Task: estimate the r2SCAN result for CuIn4N4 (P-6m2).
Answer: unit cell volume 150.1 Å³ and number of formula units Z 1

Q: What does PBE give for CdZnSeTe (R3m)?
A: The volume of the unit cell (hexagonal axes, 12 atoms) is 353.0 Å³.